First-principles data

* amorphous Hf–O (33.3 at.% Hf and 66.7 at.% O), interstitial Au atom, mean of the individual site values: HSE06 (remark: this method missed its lab check; a learned potential made the glass) vertical charge transition level above the VBM, charge 0 to -1 4.15 eV, vertical transition level (0 → -1), depth below the conduction band minimum 1.50 eV, vertical charge transition level above the VBM, charge -1 to 0 1.87 eV, vertical transition level (-1 → 0), depth below the conduction band minimum 3.79 eV